crystal & symmetry & system & theory & WF [eV] \\
\hline
LaCuSb2 & P4/nmm & (111) surface & r²SCAN+rVV10 & 3.80 \\